DFT results

C9H8BrNS (P-1), at 0.5 gigapascals; TASK (remark: doubtful: the cells may differ in a second way, such as a distortion that only some of them made, so their differences needn't come from the stated change); hole mass (harmonic mean over directions): 3.623 m_e